Crystal; Space group; System; Method; Spin polarisation near the Fermi level [%]; Largest spin moment on one atom [μB]
Ba2CoB2O6; R-3m, No. 166; +1.2% biaxial strain in the (0001) plane; optB88-vdW; -99.90; 2.593